## PdLaSi (P6$_3$/mmc, hexagonal)
PBE results
net magnetization: 0.00 Bohr magnetons per atom

## half-Heusler RhThSb
r2SCAN+rVV10 results
net magnetization: 0.00 Bohr magnetons per atom

## LiICl$_2$ (R$\bar{3}$m, rhombohedral)
r2SCAN+rVV10 results
net magnetization: 0.00 Bohr magnetons per atom

## FeSmN$_2$ (Cmcm, orthorhombic)
r2SCAN results
remark: 4f moments left out
net magnetization: 0.00 Bohr magnetons per atom